Simulation summary

| Crystal | Space group | Functional | Result |
|---|---|---|---|
| Zr2NbCN2 | #164 | GGA-PBE | cell volume (Z = 1) 71.71 Å³; volume per atom 11.95 Å³ |
| VZr2CN2 | #156 | PET-OMAD-S (machine-learned potential) | cell volume 65.17 Å³; number of atoms in the cell 6; volume per atom 10.86 Å³ |
| Mn2SiSe4 | Pnma | r2SCAN+rVV10 | cell volume (Z = 4) 631.1 Å³ |
| NaZrS2 | R3m | DFT-LDA | cell volume (hexagonal axes, 12 atoms) 227.6 Å³ |